Simulation summary

## F15ScZr3 [R-3c, rhombohedral]
r2SCAN results
vibrational entropy (50 K): 23 J/(mol K)
vibrational entropy (100 K): 93 J/(mol K)
vibrational entropy (200 K): 264 J/(mol K)
vibrational entropy (298 K): 407 J/(mol K)
vibrational entropy (600 K): 705 J/(mol K)
vibrational entropy (1000 K): 939 J/(mol K)

## B2Ir2La [Fddd, orthorhombic]
r2SCAN results
vibrational entropy (50 K): 15.5 J/(mol K)
vibrational entropy (100 K): 47.5 J/(mol K)
vibrational entropy (200 K): 99.0 J/(mol K)
vibrational entropy (298 K): 137.5 J/(mol K)
vibrational entropy (600 K): 215.5 J/(mol K)
vibrational entropy (1000 K): 277.0 J/(mol K)

## CoInIrSc [F-43m, cubic]
r2SCAN results
energy above hull: 85 meV/atom
cohesive energy: 5.07 eV/atom
states at Fermi level: 0.35 per eV per atom
unenhanced Sommerfeld coefficient: 3.28 mJ/(mol K²)
density: 10.59 g/cm³
formation energy with spin-orbit coupling: -0.492 eV/atom

## Cs2Pu3Se6 [C2/m, monoclinic]
r²SCAN+rVV10 results
energy above hull: 14 meV/atom
cohesive energy: 4.40 eV/atom
states at Fermi level: 0.69 per eV per atom
unenhanced Sommerfeld coefficient: 18.0 mJ/(mol K²)
density: 6.21 g/cm³
formation energy with spin-orbit coupling: -1.767 eV/atom

## O2Ru2S4Sr [C2, monoclinic], (001) biaxial strain, ε = +2%
PBEsol+DMFT results
electronic heat capacity coefficient γ: 6.966 mJ/(mol K²)

## Al3CrGe2Y3 [P-62m, hexagonal]
r2SCAN results
energy above hull: 0.0 meV/atom
cohesive energy: 4.51 eV/atom
states at Fermi level: 0.21 per eV per atom
unenhanced Sommerfeld coefficient: 4.59 mJ/(mol K²)
density: 5.02 g/cm³

## BaY2O4 [Fd-3m]
r2SCAN results
isochoric heat capacity (50 K): 27.3 J/(mol K)
isochoric heat capacity (100 K): 68.6 J/(mol K)
isochoric heat capacity (200 K): 123.9 J/(mol K)
isochoric heat capacity (298 K): 147.0 J/(mol K)
isochoric heat capacity (600 K): 166.6 J/(mol K)
isochoric heat capacity (1000 K): 171.5 J/(mol K)

## Co5Ta(1 0 0) slab [Cmmm, orthorhombic], film 3.6 angstroms in thickness
PBEsol+DMFT results
electronic heat capacity coefficient γ: 165.06 mJ/(mol K²)

## CoGaGe [P4/nmm, tetragonal], (001) biaxial strain, ε = -2.4%
PBEsol+DMFT results
electronic heat capacity coefficient γ: 4.599 mJ/(mol K²)

## FeIr2Mo [P4/mmm, tetragonal]
PBEsol+DMFT results
electronic heat capacity coefficient γ: 9.568 mJ/(mol K²)

## GeIrV [F-43m, cubic]
r2SCAN results
isochoric heat capacity (50 K): 14.1 J/(mol K)
isochoric heat capacity (100 K): 39.6 J/(mol K)
isochoric heat capacity (200 K): 62.1 J/(mol K)
isochoric heat capacity (298 K): 68.7 J/(mol K)
isochoric heat capacity (600 K): 73.2 J/(mol K)
isochoric heat capacity (1000 K): 74.1 J/(mol K)

## BaCoGaMg2 [P4/mmm, tetragonal]
r2SCAN results
energy above hull: 140 meV/atom
cohesive energy: 2.70 eV/atom
states at Fermi level: 0.30 per eV per atom
unenhanced Sommerfeld coefficient: 3.55 mJ/(mol K²)
density: 4.40 g/cm³